First-principles data

Calculations on barium metasilicate [#15] with r2SCAN yield an energy above hull of 0.0 meV/atom, a cohesive energy of 6.29 eV/atom and a density of 4.14 g/cm³. Experimentally, BaSiO3 (P212121) has a density of 4.4 g/cm³ (given as specific gravity).
Calculations on ordered Sr₀.₅Ca₀.₅PdP [#164] with r2SCAN yield an elastic constant (C11) of 168 GPa, an elastic constant (C12) of 96.0 GPa, an elastic constant (C13) of 41.3 GPa, an elastic constant (C33) of 106 GPa, an elastic constant (C44) of 32.8 GPa and an elastic constant (C14) of 3.2 GPa.
Calculations on In₂BiSbS₆ [#31] ((100)-plane biaxial strain: +1.5%) with r2SCAN yield a lowest optical phonon at the zone centre (negative if imaginary) of 21.80 cm⁻¹.
With r2SCAN, we obtain for Sc2Ni17C3 [R-3m] a states at the Fermi level per eV per atom of its element (Sc 3d) of 0.37, a states at the Fermi level per eV per atom of its element (Ni 3d) of 0.82 and a states at the Fermi level per eV per atom of its element (C 2p) of 0.29.
Calculations on the (001) face of C₁₈H₃₂MnN₂O₈P₂ [#2] (terminated by H (out of HPO), with N (out of H₂N), C, H (out of C₃H₃), C, CH, C, C and 2 H beneath, from the bulk band edges) with HSE06 yield a surface ionization energy of 5.59 eV.
Calculations on Na₄LiPa₃S₈ [#166] with r2SCAN yield a nearest neighbours (Pa–S) of 2.75 Å, a nearest neighbours (Li–S) of 2.79 Å and a nearest neighbours (Na–S) of 2.90 Å.
Calculations on ZrTiRh [#129] with r2SCAN yield a plasma frequency of 3.45 eV, a rms Fermi velocity of 3.68 ×10⁵ m/s, a resistivity times mean free path of 16.6 ×10⁻¹⁶ Ω m², a lowest plasma frequency of 2.55 eV, a highest plasma frequency of 3.82 eV and a resistivity times mean free path along best axis of 13.6 ×10⁻¹⁶ Ω m².
With r2SCAN+rVV10, we obtain for the (0001) face of ordered Bi₂Te₂.₅S₀.₅ [#166] a surface energy of 0.15 J/m².
Calculations on the sulfur-sulfur pair (S_{N}–S_{N}) in aluminum nitride with HSE06 yield a transition level above valence band (+2/+1) of 4.78 eV, a transition level below conduction band (+2/+1) of 0.82 eV, a transition level above valence band (+1/0) of 5.08 eV, a transition level below conduction band (+1/0) of 0.51 eV, a transition level above valence band (0/-1) of 5.57 eV and a transition level below conduction band (0/-1) of 0.03 eV.
Calculations on ZrTaAs [#62] with r2SCAN yield an absorption of a small sphere in water (400 to 700 nm) of 13 μm²/μm³ and an absorption of a small sphere in water (700 to 1350 nm) of 4.8 μm²/μm³.
Calculations on Mg₄Pd₂Ga₃ [#12] with r2SCAN yield an absorption of a small sphere in water (400 to 700 nm) of 18 μm²/μm³ and an absorption of a small sphere in water (700 to 1350 nm) of 3.9 μm²/μm³.
With r2SCAN, we obtain for Tb₃Pt₂Ga₉ [#71] (remark: metallic, and in good metals electrons carry most of the heat) a bulk over shear modulus of 1.65, a longitudinal sound speed of 4.32 km/s, a transverse sound speed of 2.50 km/s, a mean sound speed of 2.78 km/s, a Debye temperature of 314 K and a minimum lattice thermal conductivity of 0.75 W/(m K).
Calculations on CoBe2 [P6/mmm] with r2SCAN yield a largest atomic moment of 1.18 μB, a magnetisation of 0.00 T, a size of the spin polarisation at Fermi level of 0.00 % and a lead of parallel spins over the best other order of -36 meV per magnetic atom.
Calculations on SiB₃₈N₃₇ [#143] with r2SCAN (remark: the magnetic order is undecided) yield a largest atomic moment of 0.15 μB and a magnetisation of 0.01 T.
With r2SCAN, we obtain for Fe₇Pd₉ [#139] (remark: not the ground state) a net magnetic moment of 0.28 μB per atom.
With PBEsol, we obtain for HfCo₂ZnGe₂ [#164] a density of states within about 0.2 eV of the Fermi level of 0.731 states/eV per atom, a shear modulus (Hill average) of 60.09 GPa, a Young's modulus (Hill average) of 160.9 GPa, an elastic constant C11 of 298.9 GPa, an elastic constant C12 of 130.8 GPa and an elastic constant C13 of 106.7 GPa.
Calculations on AgCu₂ [#63] (under +4.5% shear between [100] and [010]) with r2SCAN yield a mean distance to the nearest neighbour of 2.489 Å, a shortest distance from Cu to its first shell of neighbours of 2.446 Å and a longest distance from Cu to its first shell of neighbours of 3.129 Å.
Calculations on HoWO₄Br [#2] with r2SCAN yield a bulk over shear modulus of 2.21, a longitudinal sound speed of 3.75 km/s, a transverse sound speed of 2.00 km/s, a mean sound speed of 2.23 km/s, a Debye temperature of 255 K and a minimum lattice thermal conductivity of 0.64 W/(m K).
With r2SCAN+U, we obtain for RbNi(CO₃)₂ [#15] an electrons per atom (filled shells, O 2p) of 4.8 and a band centre from the Fermi level (filled shells, O 2p) of -3.45 eV.
With r2SCAN, we obtain for Ra₂GdSbO₆ [#225] an energy above hull of 0.0 meV/atom, a cohesive energy of 5.50 eV/atom, a density of 8.70 g/cm³ and a formation energy with spin-orbit coupling of -2.835 eV/atom.
Calculations on Na₅AgBr₆ [#12] with r2SCAN+rVV10 yield a formation energy of -1.57 eV per atom.
With r2SCAN+U+rVV10, we obtain for NiOF₃ [#2] an electron mass (along [101]) of 3.3 m_e.
Calculations on Cs₂PdSe₈ [#142] with r2SCAN+rVV10 yield a mean electron effective mass of 1.10 electron masses.
With r2SCAN, we obtain for the (202̄3) face of YZrWOs₃ [#186] a surface energy of 2.55 J/m².
Calculations on Cu₂InGeTe₄ [#121] with r2SCAN+rVV10 yield a plasma frequency of 2.03 eV, a rms Fermi velocity of 3.06 ×10⁵ m/s, a resistivity times mean free path of 38.7 ×10⁻¹⁶ Ω m², a lowest plasma frequency of 1.39 eV, a highest plasma frequency of 2.28 eV and a resistivity times mean free path along best axis of 31.8 ×10⁻¹⁶ Ω m².
Calculations on amorphous Zn-doped SiO₂ (5 cation % Zn) with r2SCAN+rVV10 (remark: a learned potential made the glass) yield a harmonic heat capacity (500 K) of 0.942 J/(g K) and a harmonic heat capacity (600 K) of 1.01 J/(g K).
Calculations on SrMg₆In₆ [#71] with r2SCAN yield a mean Bader basin volume (Sr) of 21.5 Å³, a mean Bader basin volume (Mg) of 8.5 Å³ and a mean Bader basin volume (In) of 41.2 Å³.
With r2SCAN, we obtain for CsBeUN₃ [#11] a formation energy of -1.11 eV per atom.
Calculations on a gold-on-silver antisite defect (Au_{Ag}) in AgAuO₂ [#14] (μi fixed by the host's decomposition phases) with r2SCAN with HSE06 band edges (remark: further charges may be stable) yield a formation energy with Fermi level at valence band top (charge 0) of 0.46 eV.
Calculations on BaSn₃S₄ [#6] with r2SCAN+rVV10 and r2SCAN (remark: signs depend on the cell's orientation) yield a piezoelectric strain coefficient (d11) of -5.1 pC/N, a piezoelectric strain coefficient (d12) of -1.1 pC/N, a piezoelectric strain coefficient (d13) of -0.5 pC/N, a piezoelectric strain coefficient (d15) of -8.2 pC/N, a piezoelectric strain coefficient (d24) of -6.6 pC/N and a piezoelectric strain coefficient (d26) of -4.2 pC/N.
Calculations on ZnAl2SiN4 [Pmn21] with HSE06 yield a calculated band gap of 5.25 eV.
Calculations on NbVMoRu [P4mm] with r2SCAN yield a reflectance (450 nm) of 59 %, a reflectance (550 nm) of 62 %, a reflectance (633 nm) of 63 % and a reflectance (650 nm) of 64 %.